Calculated properties

[DFT-r2SCAN] YbF2 (space group P-62m): formation energy = -4.0 eV/atom [expt.: YbF2 (Fm-3m): formation enthalpy -1184 kJ/mol (298 K)]
[r²SCAN, of the electrons alone, at long wavelengths] wurtz-stannite Li2CdGeO4: refractive index = 1.815, birefringence = 0.075